Computed values

DFT (PBEsol) run on tantalum platinum silicide (Ta3PtSi4) (Pm, No. 6) finished: unit cell volume = 120.6 Å³, number of formula units Z = 1
MACE-MPA-0 (machine-learned potential) run on Fe3Co2Mn intermetallic (Cmmm, No. 65) finished: unit cell volume (Z = 2) = 138.1 Å³, volume per atom = 11.51 Å³